With r²SCAN, we obtain for KSbO2 (C2/c) a cell volume V of 301.4 Å³ and a number of atoms in the cell of 16.
Calculations on YNi2Zn (R-3m) with BLYP yield a unit cell volume (hexagonal axes) of 210.3 Å³, a number of atoms in the cell of 12 and a volume per atom of 17.52 Å³.
With PBEsol, we obtain for β-quartz germanium(IV) oxide a unit-cell volume of 147.8 Å³ and a number of formula units Z of 3.
Calculations on Hg2Ge2P3Sb (C2) with PET-MAD-S 1.6 (machine-learned potential) yield a cell volume V of 390.8 Å³ and a number of formula units Z of 2.
Calculations on ZrHf2Ru (P4mm) with r²SCAN yield a cell volume V of 78.88 Å³ and a number of formula units Z of 1.
With r²SCAN+rVV10, we obtain for BaAu2GeS4 (I222) a cell volume V of 394.2 Å³ and a number of formula units Z of 2.
With r²SCAN, we obtain for Zn2ScTi2NbO10 (Pbcm) a volume of the conventional unit cell (Z = 4) of 771.8 Å³.
Calculations on Fr2RbBiH2F4 (I4/mmm) with HSE06 yield a cell volume V of 489.9 Å³ and a number of atoms in the cell of 20.